DFT results

With r2SCAN+U, we obtain for V5W3O20 (vanadium tungsten oxide) (space group P1) (remark: the magnetic order is undecided) a total magnetic moment of 3.00 μB/formula unit.
With r2SCAN+rVV10, we obtain for Sc5ZrN4 (space group P63/mmc) a total magnetic moment of 0.00 μB/formula unit.
With r2SCAN+rVV10, we obtain for K2CuPtCl6 (potassium copper platinum chloride) (space group P21) (remark: the magnetic order is undecided) a total magnetic moment of 1.0 μB/formula unit.
Calculations on the W-Ni-Ru compound WNiRu (space group P4/nmm) with r2SCAN yield a total magnetic moment of 0.00 μB/formula unit.
With HSE06, we obtain for LiNbO3-type ZnSnO3 (space group R3c) a total magnetic moment of 0.00 μB/formula unit.
With r2SCAN+rVV10, we obtain for LiH (space group F-43m) a total magnetic moment of 0.00 μB/formula unit.
Calculations on CsInSiO4 (space group C2221) with r2SCANh yield a total magnetic moment of 0.00 μB/formula unit.
With HISS, we obtain for the Cu-Fe-Bi compound CuFeBi (space group P4/nmm) (remark: another spin order may be lower) a total magnetic moment of 2.73 μB/formula unit.
Calculations on SrTiO (space group P-1) with r2SCAN yield a total magnetic moment of 0.00 μB/formula unit.
With r2SCAN, we obtain for V2RhPd8 (space group C2/m) a total magnetic moment of 2.58 μB/formula unit.
With r2SCAN, we obtain for KMn2Zn2As3 (potassium manganese zinc arsenide) (space group R-3m) a total magnetic moment of 0.00 μB/formula unit.
Calculations on EuAs2O4I (space group P4/mmm) with PBEsol (remark: another spin order may be lower) yield a total magnetic moment of 6.16 μB/formula unit.
Calculations on Gd3S2F4 (space group I4/mmm) with HSE06 (remark: another spin order may be lower) yield a total magnetic moment of 21.07 μB/formula unit.
With r2SCAN, we obtain for the Zr-Pd-In compound Zr8Pd3In (space group P4/mmm) a total magnetic moment of 0.00 μB/formula unit.
With PBEsol, we obtain for the Ru-Fe-Sn compound RuFe3Sn4 (space group R3) (remark: another spin order may be lower) a total magnetic moment of 4.58 μB/formula unit.
With r2SCAN, we obtain for ScCuAl (space group Amm2) a total magnetic moment of 0.00 μB/formula unit.
With LDA, we obtain for Fe2AlGe (iron aluminum germanide) (space group Fm-3m) a total magnetic moment of 0.00 μB/formula unit.
With PW91, we obtain for orthorhombic chromium orthovanadate (remark: other calculations of this phase find no net moment) a total magnetic moment of 3.0 μB/formula unit.
Calculations on NaMgUBr6 (sodium magnesium uranium bromide) (space group P-31c) with r2SCAN+U yield a total magnetic moment of 3.00 μB/formula unit.
With r2SCAN, we obtain for bismuthinite (bismuth trisulfide) (space group Pnma) a total magnetic moment of 0.00 μB/formula unit.
With PBE, we obtain for Nd5Sb3 (neodymium antimonide) (space group P63/mcm) (remark: 4f moments left out) a total magnetic moment of 0.00 μB/formula unit.
Calculations on CaTiS2 (calcium titanium sulfide) (space group R-3m) with PBEsol (remark: the magnetic order is undecided) yield a total magnetic moment of 0.00 μB/formula unit.
With r2SCAN, we obtain for Hf2BiN (hafnium bismuth nitride) (space group P63/mmc) a total magnetic moment of 0.00 μB/formula unit.
With r2SCAN, we obtain for Sr2Cu2NpS5 (strontium copper neptunium sulfide) (space group C2/m) (remark: the magnetic order is undecided) a total magnetic moment of 0.00 μB/formula unit.
With BEEF-vdW, we obtain for rock-salt gadolinium mononitride a total magnetic moment of 7.0 μB/formula unit.
Calculations on Fe2Ru3Ge (iron ruthenium germanide) (space group R-3m) with r2SCAN yield a total magnetic moment of 4.49 μB/formula unit.
With rSCAN, we obtain for the Nb-Ru-Mn compound NbRu2Mn (space group Fm-3m) (remark: other calculations of this phase find no net moment) a total magnetic moment of 4.22 μB/formula unit.
With PBEsol, we obtain for PtMnSb (platinum manganese antimonide) (space group I-4m2) (remark: not the ground state) a total magnetic moment of 0.00 μB/formula unit.
Calculations on the Sc-Co-Pb compound ScCo2Pb (space group Fm-3m) with rMS-RPBEl (remark: another spin order may be lower) yield a total magnetic moment of 1.39 μB/formula unit.
With HSEsol, we obtain for Rb2SbCl6 (space group I41/amd) a total magnetic moment of 0.00 μB/formula unit.
With PBE, we obtain for Lu3Pt (space group Pm-3m) a total magnetic moment of 0.00 μB/formula unit.
With r2SCAN+rVV10, we obtain for Cs2Nb3Sb3 (cesium niobium antimonide) (space group P-6m2) (remark: the magnetic order is undecided) a total magnetic moment of 0.00 μB/formula unit.